## Cu3N in Pm-3m, interstitial Cu
HSE06 results
transition level above valence band (+1/0): 0.85 eV
transition level below conduction band (+1/0): 0.02 eV